First-principles data

Compound & Space group & Functional & Result \\
\hline
BiFeCl$_4$ & Pban & DFT-r2SCAN & conventional cell volume 759.1 Å³; number of atoms in the cell 24 \\
TbMgPd & P$\bar{6}$2m & DFT-PBE & unit-cell volume 197.9 Å³; number of formula units Z 3 \\
MnAu$_4$In$_3$ & I4/mmm & MACE-MPA-0 (machine-learned potential) & unit cell volume (16 atoms) 315.7 Å³ \\
C12H9BrCl2N2O4 & P-1 & r²SCAN+rVV10 & cell volume V (60 atoms) 703.2 Å³ \\
Na$_2$IF & P4/mmm & DFT (LDA) & conventional cell volume (Z = 1) 94.53 Å³ \\
paraelectric LN & - & DFT (LDA) & unit-cell volume (hexagonal axes) 307.5 Å³; number of formula units Z 6 \\
MnCoAlB$_2$ & Amm2 & DFT-r2SCAN & cell volume V 91.90 Å³; number of formula units Z 2 \\
TcC$_3$O$_3$Cl & I$\bar{4}$3m & r²SCAN+rVV10 & volume of the unit cell (Z = 8) 1034 Å³ \\